Formula & Symmetry & measured & Functional & Remark & Formation energy from the elements [eV/atom] \\
\hline
CsLuTe2 & P6_3/mmc & - & MS1 & doubtful: it includes the strain energy of another functional's geometry & -1.4 \\
3C-Ag & - & - & r2SCAN & - & 0.0 \\
α-ThSi2-type LaSi2 & - & formation enthalpy -44.4 kcal/mol (298 K) & LAK & - & -0.6 \\
SnGeSTe & Pm & - & r2SCAN & doubtful: it includes the strain energy of another functional's geometry & -0.2 \\
FePdPt & P3m1 & - & r2SCAN & - & -0.2 \\
chalcopyrite CuGaS2 & - & - & vdW-DF3-opt2 & - & -0.7 \\
SrAu3Sn2 & C2/m & - & LDA & doubtful: it includes the strain energy of another functional's geometry & -0.5 \\
SrAlGaGe2O8 & P3 & - & PBEsol & - & -2.3 \\